{"compound": "chalcopyrite copper aluminum telluride", "system": "carriers: holes", "method": "full matrix elements in PBEsol, on HSE06's bands", "full-matrix-element hole mobility [cm²/(V s)]": 300}
{"compound": "cadmium diarsenide", "space_group": "I4_122, no. 98", "system": "carriers: holes", "method": "full matrix elements in PBEsol, on HSE06's bands", "full-matrix-element hole mobility [cm²/(V s)]": 93}